DFT results

Formula & Symmetry & System & Theory & Remark & Magnetic moment [μB/atom] \\
\hline
Ni$_2$MnF$_6$ & P4$_2$/mnm & - & r2SCAN+U & - & 0.00 \\
ZnAlSbTe & Pmn2$_1$ & - & HSE06 hybrid DFT & - & 0.00 \\
germanium monosulfide & C2/m & - & r2SCAN+D4 & - & 0.00 \\
(001) Rb$_2$CuCl$_2$Br$_2$ surface & Cmce & 7.1-Å-thick slab & HSE06 hybrid DFT & - & 0.14 \\
Sc$_2$SbSe & Pnma & - & r2SCAN meta-GGA & - & 0.00 \\
ScHf3Ni12 & Im-3m & - & r2SCAN meta-GGA & - & 0.00 \\
Ti4CoN2 & Cmcm & - & r2SCAN meta-GGA & - & 0.00 \\
Li$_2$TeCl$_6$ & P$\bar{3}$1m & - & r2SCAN+rVV10 & - & 0.00 \\
SrNi$_2$Cu & R3m & - & r2SCAN meta-GGA & - & 0.15 \\
In$_3$S$_4$ & P$\bar{3}$m1 & - & r2SCAN meta-GGA & - & 0.00 \\
Sr$_5$Nb$_5$O$_{17}$ & Pnnm & - & r2SCAN meta-GGA & - & 0.00 \\
Na$_3$MnTi$_2$Te$_6$ & C2/m & - & r2SCAN+rVV10 & - & 0.50 \\
Li$_2$BiSbSe$_4$ & R$\bar{3}$m & - & r2SCAN+rVV10 & - & 0.00 \\
SrFeSbO$_5$ & P$\bar{1}$ & - & r2SCAN+U & - & 0.00 \\
CsEuO$_2$ & P6$_3$/mmc & - & r2SCAN meta-GGA & - & 1.50 \\
FeCoB2 & Pmc21 & - & r2SCAN meta-GGA & the magnetic order is undecided & 0.00 \\
LaPuO$_2$Br$_2$ & P4mm & - & r2SCAN+rVV10 & - & 0.83 \\
Ba$_5$Ag$_2$N & Fmmm & - & r2SCAN+rVV10 & - & 0.08 \\
MgNiIrIn & F-43m & - & r2SCAN meta-GGA & - & 0.00 \\
Er$_3$AsS$_2$ & Immm & - & r2SCAN meta-GGA & 4f moments left out & 0.00 \\
Na$_2$Cu$_2$CrTe$_4$ & C2/m & - & DFT (PBEsol) & - & 0.30 \\
RaGdCuTe$_3$ & Cmcm & - & r2SCAN+rVV10 & - & 0.00 \\
LiSi$_6$N$_4$ & Cc & - & r2SCANh & - & 0.00 \\
manganese(II) phosphate & P2$_1$/c & - & r2SCAN+U & the magnetic order is undecided & 0.38 \\